Calculated properties

We ran r2SCAN meta-GGA on SrCa2Pd2Pt7 (R-3m) and found that its distance to the convex hull is 0.0 meV/atom, its cohesive energy (E_coh) is 5.32 eV per atom, its Fermi-level density of states is 0.48 per eV per atom, its γ_bare is 13.7 mJ/(mol K²), its mass density is 13.02 g cm⁻³ and its ΔEf with SOC is -0.809 eV per atom.
When InVO4 (Pnc2) is calculated with r2SCAN meta-GGA, the heat capacity at constant volume (50 K) is 15.0 J/(mol K), the heat capacity at constant volume (100 K) is 43.2 J/(mol K), the heat capacity at constant volume (200 K) is 85.8 J/(mol K), the heat capacity at constant volume (298 K) is 110.4 J/(mol K), the heat capacity at constant volume (600 K) is 136.8 J/(mol K) and the heat capacity at constant volume (1000 K) is 144.6 J/(mol K).